L12 CrPt3 (Pm-3m, No. 221) / vdW-DF3-opt2 / Cr spin magnetic moment m_s: 2.68 μ_B / Pt spin magnetic moment m_s: 0.03 μ_B; vs lab value: ordered moment = 2.22 μB (for Cr, 300 K, ordered alloy), ordered moment = 0.27 μB (Cu3Au (L1_2) type, for Pt, 298 K, antiparallel to Cr moment, neutron diffraction)
calcium actinium silver telluride (CaAcAgTe3) (P21/m, No. 11), V_Te center, Wyckoff 2e, x = 0.75, y = 0.25, z = 0.99 / r2SCAN+rVV10 with HSE06 band edges (remark: further charges may be stable) / emission FWHM at room temperature for electron capture in charge state +1: 0.35 eV
Sc2Ni6P5 (I4/mmm) / r2SCAN / real dielectric function ε_1(633 nm): -1.1 / imaginary dielectric function ε_2(633 nm): 15
Ti-Rh-Pt compound Ti2RhPt (P4/mmm, No. 123) / r2SCAN / electric field gradient (EFG) V_zz at titanium nuclei: -0.61 ×10²¹ V/m² / EFG asymmetry parameter η at the Ti site: 0.84 / magnitude of C_Q(Ti): 3.64 MHz / maximum titanium nuclear quadrupole resonance (NQR) frequency: 0.721 MHz / electric field gradient (EFG) V_zz at rhodium nuclei: 3.13 ×10²¹ V/m² / EFG asymmetry parameter η at the Rh site: 0.00
C28H24N2O4S2 (P-1) / HSE06 / computed smallest valence-to-conduction band separation at the same k-point: 3.45 eV / computed energy gap including spin-orbit interaction: 3.45 eV
yttrium rhodium silicide (YRh2Si2) (P4/nmm, No. 129) / r2SCAN / mean Bader effective charge Q_B of Y: 1.79 e / mean Bader effective charge Q_B of Rh: -1.39 e / mean Bader effective charge Q_B of Si: 0.49 e
AuSbTe2 (Cmmm, No. 65) / HSE06 / heat of formation: -0.01 eV atom⁻¹
Sc6Pd5Al (Cmmm), Al 2p3/2 core level / HSE06 / binding energy relative to the Fermi level: 71.99 eV
scandium cobalt selenide (Sc4CoSe) (Pnma, No. 62) / r2SCAN / average volume per atom: 19.4 Å3/atom
Y-Rh-Bi compound YRhBi2 (I4/mmm, No. 139) / r2SCAN+rVV10 / N_4d(E_F) of Y in states/(eV·Y atom): 0.54 / N_4d(E_F) of Rh in states/(eV·Rh atom): 0.71 / N_6s(E_F) of Bi in states/(eV·Bi atom): 0.024 / N_6p(E_F) of Bi in states/(eV·Bi atom): 0.37
Li3CuCl4 (R3m), (11-20) surface, 9.5 Å film / HSE06 / computed E_gap: 4.10 eV
Ag2CuNTe4 (P-42c) / r2SCAN / heat of formation: 0.32 eV atom⁻¹
Rb2Sr(SeO3)2 (R-3m, No. 166) / HSE06 / computed smallest valence-to-conduction band separation at the same k-point: 5.78 eV / computed energy gap including spin-orbit interaction: 5.72 eV
Sr2CaMoO6 (P21/c), at 300 K / r2SCAN / cutoff frequency for 50% of the phonon heat transport in 100 nm grains: 67 cm-1 / cutoff frequency for 90% of the phonon heat transport in 100 nm grains: 263 cm-1
MgMoN2(10-12) on top of PbS(100) / r2SCAN+rVV10 / interface separation energy: 0.987 J m-2 / shortest film–substrate distance: 2.25 angstrom / interface dipole: 0.861 eV
BaS (barium sulfide) (Pm-3m, No. 221) / r2SCAN+rVV10 / bulk modulus: 52 GPa; vs lab value: bulk modulus = 21.4 GPa (8-coordinate, high-pressure phase)
Ca2SCl2 (R-3m, No. 166) / r2SCAN+rVV10 shifted to the HSE06 gap / photon energy at which the direct absorption coefficient reaches 1 μm⁻¹: 5.43 eV / computed offset of the absorption onset above the band gap: 0.57 eV / photon energy at which the direct absorption coefficient reaches 10 μm⁻¹: 5.46 eV / direct optical absorption coefficient α at λ = 589 nm: 0.00 per μm / ideal solar cell efficiency for a 0.5 μm thick absorber with direct absorption only: 0.0 %
Ba2InO3Br (P4/nmm, No. 129) / MACE-MPA-0 (machine-learned potential) / bulk modulus: 42 GPa
YWN3 (P21/m), O on N's site, site 2e at 0.07 0.25 0.65 / r2SCAN with HSE06 band edges (remark: further charges may be stable) / (+1/0) defect level above the top of the valence band: 2.17 eV / (+1/0) defect level below the bottom of the conduction band: 0.22 eV
Li2HgSiS3Te (Cm, No. 8) / r2SCAN / min. optical phonon freq. at Γ (imag. as negative): 31.77 cm-1
Hf5Si3 on top of 4H-SiC(0001) / r2SCAN / areal energy density of the interface: 1.75 J m-2
MnSc2Se4 (C2/m) / r2SCAN shifted to the HSE06 gap / long-wavelength refractive index: 2.83 / electronic dielectric constant: 8.04 / index of refraction n for 589 nm light: 3.35 / Δn(λ → ∞): 0.070 / Δn at 589 nm: 0.280 / photon energy at which the direct absorption coefficient reaches 1 μm⁻¹: 2.01 eV
Ni-Cu-Zn compound Ni2CuZn (Fm-3m, No. 225) / LDA (remark: doubtful: it includes the strain energy of another functional's geometry) / heat of formation: -0.13 eV atom⁻¹
manganese niobium silicide (Mn2NbSi) (Fm-3m, No. 225), u: 8.4, j: 1.03, double counting: fixed, bands: r2scan, kelvin: 600 / r2SCAN+DMFT at 600 K with U = 8.4 eV, J = 1.03 eV and a fixed double counting / DMFT magnetic-ion character of the band-edge states (lesser of the two edge values, 0 if there is no gap or a broad band defines it): 0.00 %
Sc2MnAlO6 (R3) / PBEsol+DMFT / largest paramagnetic-state d-shell local moment at long times: 3.872 μ_B / maximum short-time (τ = 0) d-shell moment: 3.950 μ_B
CsCl-type IrGa (Pm-3m), neutral Ir vacancy, Ir-rich / r2SCAN / formation energy without structural relaxation: 0.37 eV / change in total magnetic moment: 0.0 μ_B
jeppeite (potassium hexatitanate) (C2/m, No. 12), structure from r2SCAN relaxation / DD-r2SCANH / computed smallest valence-to-conduction band separation at the same k-point: 5.24 eV; vs lab value: band gap = 3.5 eV (powder)
Mg-Al-Sn compound Mg17Al11Sn (Cm, No. 8), (110) surface / r2SCAN / r²SCAN adsorption energy E_ads of molecularly adsorbed NH3: -0.91 eV
Li2PbSiS4 (I-42m, No. 121) / r2SCAN shifted to the HSE06 gap + spin-orbit coupling / computed offset of the absorption onset above the band gap: 0.08 eV / photon energy at which the direct absorption coefficient reaches 10 μm⁻¹: 2.70 eV / direct optical absorption coefficient α at λ = 589 nm: 0.00 per μm / ideal solar cell efficiency for a 0.5 μm thick absorber with direct absorption only: 16.9 %
Cu-Ag-In compound Cu3AgIn (C2/m, No. 12) / r2SCAN / unscreened free-carrier plasma energy ħω_p: 5.92 eV / unscreened plasma energy (minimum over polarisation directions): 5.48 eV / lowest plasmon energy: 10.35 eV / quasi-static Q_LSPR (−ε_1/ε_2) at 633 nm: 1.3 / solar absorptance of an opaque sample: 24 % / T_vis of a 10 nm film: 31 %
TiNi5Pt5ZnAl8 (I-4, No. 82) / r2SCAN / heat of formation: -0.80 eV atom⁻¹
potassium strontium arsenide (KSrAs) (F-43m, No. 216) / LDA / min. optical phonon freq. at Γ (imag. as negative): 123.4 cm-1